First-principles data

According to r2SCAN+U, Ni2O(O2) [R-3m] has a total moment μ_tot of 0.00 μB per formula unit. At the r2SCAN level, ZrIrP [P-62m] shows a total moment μ_tot of 0.1 μB per formula unit. At the r2SCAN level, Nb2Fe3Cu [P63/mmc] shows a total moment μ_tot of 0.00 μB per formula unit. According to r2SCAN, Sc2IrO6 [P312] has a total moment μ_tot of 0.00 μB per formula unit. According to r2SCAN, Ti2V3Al3 [Pmmm] has a total moment μ_tot of 0.00 μB per formula unit. At the r2SCAN level, Sr3Fe2O5 [Immm] shows a total moment μ_tot of 0.00 μB per formula unit. At the r2SCAN+rVV10 level, CsCuO2 [Cmcm] shows a total moment μ_tot of 0.00 μB per formula unit. At the r2SCAN+rVV10 level, La4IrSe3 [R-3m] shows a total moment μ_tot of 0.00 μB per formula unit. At the LAK level, SrCa2P2 [P-3m1] shows a total moment μ_tot of 0.00 μB per formula unit. According to PBE, BaHf3P4 [R-3m] has a total moment μ_tot of 0.00 μB per formula unit. According to HSE06, CuAu-I GaAlAs2 has a total moment μ_tot of 0.00 μB per formula unit. At the LDA (VWN) level, scacchite (MnCl2) [R-3m] (remark: not the ground state) shows a total moment μ_tot of 5.00 μB per formula unit. According to r2SCAN, Ga3Al4Sb7 [Imm2] has a total moment μ_tot of 0.00 μB per formula unit. According to WC, Mn4PdNi5 [Pmmm] (remark: another spin order may be lower) has a total moment μ_tot of 16.77 μB per formula unit. According to r2SCAN, Ba2SiS4 [P21/m] has a total moment μ_tot of 0.00 μB per formula unit. At the r2SCAN level, Sr2AlSbO6 [Fm-3m] shows a total moment μ_tot of 0.00 μB per formula unit. According to PBEsol, Fe4Co3NiPt4 [Imm2] (remark: another spin order may be lower) has a total moment μ_tot of 18.54 μB per formula unit. According to r2SCAN, Mg2InSbN4 [Pmn21] has a total moment μ_tot of 0.00 μB per formula unit. According to r2SCAN, BeZrO3 [R-3c] has a total moment μ_tot of 0.00 μB per formula unit. According to HSE06, MnS2 [Pnnm] has a total moment μ_tot of 0.00 μB per formula unit. According to r2SCAN, AgAl3Te5 [Cc] has a total moment μ_tot of 0.00 μB per formula unit. According to r2SCAN, Na3Sc7S12 [P2/m] has a total moment μ_tot of 0.00 μB per formula unit. According to HSE06, Mn8Te3Se5 [Cm] (remark: not the ground state) has a total moment μ_tot of 37.99 μB per formula unit. At the PBEsol level, Ba2CoAgN2 [Pmmm] shows a total moment μ_tot of 0.00 μB per formula unit. According to r2SCAN, KIn(CO3)2 [Pbcn] has a total moment μ_tot of 0.00 μB per formula unit. At the HSE06 level, LiAgCrF6 [P312] shows a total moment μ_tot of 0.00 μB per formula unit. At the r2SCAN level, TiMn2 [P63/mmc] shows a total moment μ_tot of 0.00 μB per formula unit. At the PBE+U level, MnAl2O4F [P32] (remark: another spin order may be lower) shows a total moment μ_tot of 4.0 μB per formula unit. According to PBEsol+SOC, Ta2MnVPt4 [Cmmm] (remark: another spin order may be lower) has a total moment μ_tot of 2.25 μB per formula unit. At the r2SCAN+rVV10 level, Zn2AlO2N [Cmc21] shows a total moment μ_tot of 0.00 μB per formula unit. According to r2SCAN+rVV10, B6P [R-3m] has a total moment μ_tot of 0.00 μB per formula unit. According to r2SCAN+rVV10, Ruddlesden-Popper Ca3Ti2O7 has a total moment μ_tot of 0.00 μB per formula unit.